{"compound": "tetragonal Ta4SiSb2", "space_group": "I4/mcm, tetragonal", "method": "DFT (r2SCAN)", "mean interband ε2 from 800 to 2500 nm": 24}
{"compound": "Sc4P3", "space_group": "I-43d", "method": "DFT (r2SCAN)", "mean Bader charge (Sc) [e]": 1.51, "mean Bader charge (P) [e]": -2.01}
{"compound": "(11-20) rhombohedral Fe2LaSi surface", "space_group": "R3m, rhombohedral", "system": "3.9-Å-thick slab", "method": "HSE12s", "remark": "doubtful: it includes the strain energy of another functional's geometry", "surface energy [J/m²]": 1.2}
{"compound": "tetragonal AlPd5Mg", "space_group": "P4/mmm, tetragonal", "method": "DFT (r2SCAN)", "nearest neighbours (Pd–Al) [Å]": 2.49, "nearest neighbours (Mg–Pd) [Å]": 2.78, "nearest neighbours (Pd–Pd) [Å]": 2.78}
{"compound": "L21 GaCu2Sc", "method": "DFT (r2SCAN)", "resistivity rise at 300 K [% per K]": 0.35, "resistivity at 77 K [μΩ cm]": 3.2, "resistivity of 8nm wire along best of three axes at 300 K [μΩ cm]": 29, "current weighted mean free path at 300 K [nm]": 8.1, "Drude lifetime at 300 K [fs]": 11, "electronic thermal conductivity by Wiedemann Franz at 300 K [W/(m K)]": 42}
{"compound": "(011) triclinic MoNa4O2N2 surface", "space_group": "P-1, triclinic", "system": "outermost layer Na, subsurface Na and N, from the bulk band edges", "method": "DFT (r2SCAN)", "surface ionization energy [eV]": 3.5}
{"compound": "cubic TiSrCs2Cl6", "space_group": "Fm-3m, cubic", "method": "hybrid DFT (HSE06)", "theoretical band gap [eV]": 2.7}
{"compound": "olivine-type SnCa2S4", "method": "Boltzmann equation in r2SCAN", "share of the lattice thermal conductivity that is tunnelling between modes at 300 K by the Boltzmann equation in r2SCAN [%]": 6.86, "ratio of the best direction's lattice thermal conductivity to the worst's at 300 K by the Boltzmann equation in r2SCAN": 1.65, "lattice thermal conductivity in its worst direction at 300 K by the Boltzmann equation in r2SCAN [W/(m K)]": 2.53, "mean width of the phonons, as a share of their frequency, at 300 K by the Boltzmann equation in r2SCAN [%]": 1.64, "mean lattice thermal conductivity in r2SCAN at 300 K [W/(m K)]": 3.47}
{"compound": "monoclinic CoK2Cl2F2", "space_group": "C2/m, monoclinic", "method": "r2SCAN+U", "mean Bader basin volume (K) [Å³]": 20.1, "mean Bader basin volume (Co) [Å³]": 10.6, "mean Bader basin volume (Cl) [Å³]": 31.4, "mean Bader basin volume (F) [Å³]": 15.4}
{"compound": "Pd2AgSn8", "space_group": "C2/m", "method": "DFT (r2SCAN)", "reflectance (450 nm) [%]": 69, "reflectance (550 nm) [%]": 70, "reflectance (633 nm) [%]": 72, "reflectance (650 nm) [%]": 72}
{"compound": "hexagonal WSi2", "space_group": "P6_222, hexagonal", "system": "In replacing Si (In_Si), at the allowed chemical potentials that minimize its formation energy", "method": "r2SCAN with HSE06 band edges", "formation energy with Fermi level in mid gap [eV]": 1.64}
{"compound": "CsNaTe", "space_group": "P4/nmm", "system": "Ba on Cs's site", "method": "r2SCAN+rVV10 with HSE06 band edges", "transition level above valence band (+1/0) [eV]": 2.84, "transition level below conduction band (+1/0) [eV]": 0.06}
{"compound": "GaAs0.625P0.375–GaAs0.125P0.875 heterointerface (substrate: GaAs(110))", "method": "HSE06 + SOC", "electron barrier from the first layer into the second [eV]": 0.0141, "hole barrier from the first layer into the second [eV]": 0.158, "theoretical first layer's gap [eV]": 1.55, "theoretical second layer's gap [eV]": 1.72}
{"compound": "BaPd2Sb2", "space_group": "P4/nmm", "method": "DFT (r2SCAN)", "theoretical band gap [eV]": 0.0}
{"compound": "SmCoB5O10", "space_group": "P21/c", "method": "r2SCAN+U", "other spins edge below the valence band top [eV]": 0.21, "other spins edge above the conduction band bottom [eV]": 1.97}
{"compound": "C10H14N2O6", "space_group": "C2", "method": "r2SCAN+rVV10", "mean Bader basin volume (C) [Å³]": 7.0, "mean Bader basin volume (H) [Å³]": 5.1, "mean Bader basin volume (O) [Å³]": 16.0, "mean Bader basin volume (N) [Å³]": 10.9}